DFT results

At the r2SCAN meta-GGA level, AgCu3Y2Ge4 in P-4m2 shows a colour CIELAB (L*) of 78, a colour CIELAB (a*) of 2, a colour CIELAB (b*) of 1 and a colour CIELAB (C*) of 2.

At the r2SCAN meta-GGA level, ordered Zr0.5Ti0.5Al in P4/mmm shows a colour CIELAB (L*) of 75, a colour CIELAB (a*) of 2, a colour CIELAB (b*) of 1 and a colour CIELAB (C*) of 2.

According to r2SCAN meta-GGA, SnZr5Sb3 in P6_3/mcm has a colour CIELAB (L*) of 75, a colour CIELAB (a*) of 2, a colour CIELAB (b*) of 5 and a colour CIELAB (C*) of 5.

According to r2SCAN meta-GGA, SnNi2Sc in P6_3/mmc has a colour CIELAB (L*) of 73, a colour CIELAB (a*) of 4, a colour CIELAB (b*) of 3 and a colour CIELAB (C*) of 5.

At the r2SCAN meta-GGA level, Ti2Nb3Sn2 in C2/m shows a colour CIELAB (L*) of 78, a colour CIELAB (a*) of 1, a colour CIELAB (b*) of 2 and a colour CIELAB (C*) of 3.

According to r2SCAN meta-GGA, NbRuPtCu in Pmmm has a colour CIELAB (L*) of 84, a colour CIELAB (a*) of 0.00, a colour CIELAB (b*) of 0.00 and a colour CIELAB (C*) of 0.00.

According to r2SCAN+U, FeCu2O4 in I4_1/amd has a colour CIELAB (L*) of 56, a colour CIELAB (a*) of -1, a colour CIELAB (b*) of -4 and a colour CIELAB (C*) of 4.

According to r2SCAN meta-GGA, Zn3Ca in Cmcm has a colour CIELAB (L*) of 82, a colour CIELAB (a*) of 1, a colour CIELAB (b*) of 1 and a colour CIELAB (C*) of 2.

According to r2SCAN meta-GGA, InZn3 in Cmcm has a colour CIELAB (L*) of 94, a colour CIELAB (a*) of -1, a colour CIELAB (b*) of -1 and a colour CIELAB (C*) of 2.

According to r2SCAN meta-GGA, Zn4MoHf5 in P4/mmm has a colour CIELAB (L*) of 77, a colour CIELAB (a*) of 0.00, a colour CIELAB (b*) of 3 and a colour CIELAB (C*) of 3.

At the r2SCAN meta-GGA level, Ir9HfSc2 in P4/mmm shows a colour CIELAB (L*) of 83, a colour CIELAB (a*) of -4, a colour CIELAB (b*) of 13 and a colour CIELAB (C*) of 14.

According to r2SCAN meta-GGA, Co6MgGe6 in P6/mmm has a colour CIELAB (L*) of 73, a colour CIELAB (a*) of -3 and a colour CIELAB (C*) of 6.

According to r2SCAN meta-GGA, Ga6RhY2 in P-3m1 has a colour CIELAB (L*) of 79, a colour CIELAB (a*) of 1, a colour CIELAB (b*) of 0.00 and a colour CIELAB (C*) of 1.

According to r2SCAN meta-GGA, Zr9Re4B in P63/mmc has a colour CIELAB (L*) of 80, a colour CIELAB (a*) of -1, a colour CIELAB (b*) of 1 and a colour CIELAB (C*) of 1.

At the r2SCAN meta-GGA level, SnAgSe2 in R-3m shows a colour CIELAB (L*) of 73, a colour CIELAB (a*) of 3, a colour CIELAB (b*) of 12 and a colour CIELAB (C*) of 13.

At the r2SCAN meta-GGA level, CuAu5 in Cmmm shows a colour CIELAB (L*) of 81, a colour CIELAB (a*) of 6, a colour CIELAB (b*) of 13 and a colour CIELAB (C*) of 14.

At the r2SCAN meta-GGA level, BaGdO3 in R-3c shows a colour CIELAB (L*) of 65, a colour CIELAB (a*) of 13, a colour CIELAB (b*) of 88 and a colour CIELAB (C*) of 89.

According to r2SCAN meta-GGA, Y6C3OS2 in C2/m has a colour CIELAB (L*) of 62, a colour CIELAB (a*) of 0.00, a colour CIELAB (b*) of 4 and a colour CIELAB (C*) of 4.

According to r2SCAN meta-GGA, InCu5Y12 in Immm has a colour CIELAB (L*) of 78, a colour CIELAB (a*) of 3, a colour CIELAB (b*) of 3 and a colour CIELAB (C*) of 5.

At the r2SCAN meta-GGA level, MoNi3 in Pmmn shows a colour CIELAB (L*) of 85, a colour CIELAB (a*) of 1, a colour CIELAB (b*) of -3 and a colour CIELAB (C*) of 3.

At the r2SCAN meta-GGA level, Ca12MgAg6 in Im-3 shows a colour CIELAB (L*) of 87, a colour CIELAB (a*) of -1, a colour CIELAB (b*) of 6 and a colour CIELAB (C*) of 7.

According to r2SCAN+rVV10, Ag3BaS3 in P6_3/m has a colour CIELAB (L*) of 39, a colour CIELAB (a*) of -3, a colour CIELAB (b*) of -12 and a colour CIELAB (C*) of 12.

According to r2SCAN meta-GGA, Ga3NiY3Ge2 in P-62m has a colour CIELAB (L*) of 76, a colour CIELAB (a*) of 0.00, a colour CIELAB (b*) of -2 and a colour CIELAB (C*) of 2.

At the r2SCAN meta-GGA level, Bi2Au9Sr in R-3m shows a colour CIELAB (L*) of 79, a colour CIELAB (a*) of -1, a colour CIELAB (b*) of 3 and a colour CIELAB (C*) of 3.

At the r2SCAN meta-GGA level, SnLi2 in Cmcm shows a colour CIELAB (L*) of 81, a colour CIELAB (a*) of -3, a colour CIELAB (b*) of 2 and a colour CIELAB (C*) of 4.

At the r2SCAN meta-GGA level, Dy3Os in Pnma shows a colour CIELAB (L*) of 77, a colour CIELAB (a*) of 0.00, a colour CIELAB (b*) of -1 and a colour CIELAB (C*) of 1.

According to r2SCAN meta-GGA, Ag2Cu4Sr3 in C2/m has a colour CIELAB (L*) of 80, a colour CIELAB (a*) of -2, a colour CIELAB (b*) of 4 and a colour CIELAB (C*) of 5.

At the r2SCAN meta-GGA level, SnPd15Mg4 in P4/mmm shows a colour CIELAB (L*) of 82, a colour CIELAB (a*) of 0.00, a colour CIELAB (b*) of -2 and a colour CIELAB (C*) of 2.

According to r2SCAN meta-GGA, ZnAmPO in R-3m has a colour CIELAB (L*) of 56, a colour CIELAB (a*) of 3, a colour CIELAB (b*) of -7 and a colour CIELAB (C*) of 7.

According to r2SCAN meta-GGA, Sn3AgCa in Cm has a colour CIELAB (L*) of 81, a colour CIELAB (a*) of 2, a colour CIELAB (b*) of -4 and a colour CIELAB (C*) of 5.

At the r2SCAN meta-GGA level, LaC2 in C2/c shows a colour CIELAB (L*) of 81, a colour CIELAB (a*) of -3, a colour CIELAB (b*) of 64 and a colour CIELAB (C*) of 64.

According to r2SCAN meta-GGA, RuTiP in P-62m has a colour CIELAB (L*) of 78, a colour CIELAB (a*) of -1, a colour CIELAB (b*) of 1 and a colour CIELAB (C*) of 2.